At the DFT-r2SCAN level, SrCaSnP2O8 (No. 11) shows a single-crystal elastic constant C11 of 130 GPa, a single-crystal elastic constant C12 of 31.9 GPa, a single-crystal elastic constant C13 of 17.1 GPa, a single-crystal elastic constant C22 of 118 GPa, a single-crystal elastic constant C23 of 13.9 GPa and a single-crystal elastic constant C33 of 51.0 GPa. At the DFT-r2SCAN level, CoRu3Al4 (I4/mmm) shows a single-crystal elastic constant C11 of 366 GPa, a single-crystal elastic constant C12 of 84.6 GPa, a single-crystal elastic constant C13 of 129 GPa, a single-crystal elastic constant C33 of 337 GPa, a single-crystal elastic constant C44 of 134 GPa and a single-crystal elastic constant C66 of 100 GPa. At the DFT-r2SCAN level, SnHgCu2SeS3 (No. 8) shows a single-crystal elastic constant C11 of 112 GPa, a single-crystal elastic constant C12 of 36.8 GPa, a single-crystal elastic constant C13 of 58.1 GPa, a single-crystal elastic constant C22 of 106 GPa, a single-crystal elastic constant C23 of 58.6 GPa and a single-crystal elastic constant C33 of 87.1 GPa. At the DFT-r2SCAN level, the platinum indium antimonide Pt8In2Sb (No. 123) shows a single-crystal elastic constant C11 of 262 GPa, a single-crystal elastic constant C12 of 172 GPa, a single-crystal elastic constant C13 of 174 GPa, a single-crystal elastic constant C33 of 262 GPa, a single-crystal elastic constant C44 of 82.5 GPa and a single-crystal elastic constant C66 of 89.4 GPa. According to DFT-r2SCAN, the sodium plutonium oxide Na5PuO6 (No. 12) has a single-crystal elastic constant C44 of 30.8 GPa, a single-crystal elastic constant C55 of 40.8 GPa, a single-crystal elastic constant C66 of 42.1 GPa, a single-crystal elastic constant C15 of 11.8 GPa, a single-crystal elastic constant C25 of -1.8 GPa and a single-crystal elastic constant C35 of 4.1 GPa. According to r2SCAN+U, delafossite NiAgO2 (No. 166) has a single-crystal elastic constant C11 of 202 GPa, a single-crystal elastic constant C12 of 109 GPa, a single-crystal elastic constant C13 of 100 GPa, a single-crystal elastic constant C33 of 434 GPa, a single-crystal elastic constant C44 of 12.6 GPa and a single-crystal elastic constant C14 of 7.1 GPa. According to DFT-r2SCAN, LaRuGa2 (Pnma) has a single-crystal elastic constant C44 of 60.9 GPa, a single-crystal elastic constant C55 of 20.5 GPa and a single-crystal elastic constant C66 of 60.2 GPa. According to DFT-r2SCAN, ScSbSe (No. 129) has a single-crystal elastic constant C11 of 135 GPa, a single-crystal elastic constant C12 of 42.7 GPa, a single-crystal elastic constant C13 of 19.8 GPa, a single-crystal elastic constant C33 of 112 GPa, a single-crystal elastic constant C44 of 25.4 GPa and a single-crystal elastic constant C66 of 65.1 GPa.